{"compound": "CaMg2Sb2", "space_group": "P-3m1", "system": "carriers: electrons", "method": "a thermal average over PBEsol's bands (fitted to HSE06's)", "electron conductivity effective mass (HSE06) [m0]": 0.303}